Calculated properties

| formula | space group | functional | largest instantaneous local moment along one axis by DMFT [μB] | paramagnet's largest lasting local moment along one axis by DMFT [μB] | gap of the paramagnet by DMFT [eV] |
|---|---|---|---|---|---|
| CdVO<sub>3</sub> | No. 62 | PBEsol+DMFT at 600 K, paramagnetic | 1.58 | 1.00 | 0.8 |
| Ba5Ru2O10 | P63/mmc | PBEsol+DMFT at 600 K, paramagnetic | 2.60 | 2.26 | 0.68 |